Simulation summary

Pu3PaRb3S8 (space group R-3m, no. 166)
functional: r²SCAN+rVV10
volume of the unit cell (hexagonal axes): 1355 Å³
number of atoms in the cell: 45

Ru2FeTa (space group Fm-3m, no. 225)
functional: DFT (r2SCAN)
unit-cell volume (Z = 4): 232.5 Å³